Within r2SCAN+rVV10, KLa4Ti12Bi18 [Fmm2] (remark: the magnetic order is undecided) is found to have a largest local moment of 0.08 μ_B, a μ0M of 0.01 T and a Fermi-level spin polarization magnitude of 2 %.
Within r2SCAN+rVV10, KNaAuBi [No. 11] is found to have an electron DOS effective mass of 0.51 mₑ, an effective conduction band density of states (300 K) of 9.1e+18 per cm³, a splitting between the lowest and second-lowest conduction bands of 0.65 eV, a mh* of 0.63 mₑ, a mh* (DOS) of 2.2 mₑ and a valence-band effective DOS at 300 K of 8.2e+19 per cm³.
Within r²SCAN, YAg2Zn10 [No. 69] is found to have a DOS at EF of 0.36 per eV per atom.
A randomly substituted solid solution of CoxMg1−xF2 (x = 0.5) [No. 136] was studied in r2SCAN+U, where its heat of mixing equals 3.1 meV per atom, its mixing enthalpy interaction parameter equals 0.037 eV per shared site, its net magnetic spin moment μ_spin equals 0.00 μB per atom, its volumetric mass density equals 3.90 g/cc and its excess volume relative to Vegard's law equals 0.2 %.